Computed values

Q: What does r2SCAN give for AgAl4Au3Y2 (space group P-4m2)?
A: The interband ε2 (3 eV) is 9.3 and the interband ε2 (5 eV) is 7.3.

Task: estimate the PBEsol result for NbPdTa (space group P4/nmm).
Answer: formation energy -0.27 eV/atom

Q: What does DD-RSH-CAM give for Al on P's site in Ca3AlP3 (space group Pnma) (site 4c at 0.04 0.25 0.35)?
A: The transition level above valence band (+2/+1) is 0.42 eV, the transition level below conduction band (+2/+1) is 1.32 eV, the transition level above valence band (+1/0) is 0.62 eV, the transition level below conduction band (+1/0) is 1.12 eV, the transition level above valence band (0/-1) is 1.06 eV and the transition level below conduction band (0/-1) is 0.67 eV.

Q: What does HSE06 + spin-orbit coupling give for electrons in Cd2Si2As3P (space group C2)?
A: The Seebeck coefficient at 900 K (doping 1e+18 per cm³) is -575 μV/K, the Seebeck coefficient at 900 K (doping 1e+19 per cm³) is -384 μV/K, the Seebeck coefficient at 900 K (doping 1e+20 per cm³) is -229 μV/K and the Seebeck coefficient at 900 K (doping 1e+21 per cm³) is -113 μV/K.